## Mn6AlSi (C2/m), gap: HSE06, wavelength: 365, period: 100, width: 30, height: 150
r2SCAN, with independent particles results
film n at 365 nm: 2.43
film extinction coefficient at 365 nm: 2.69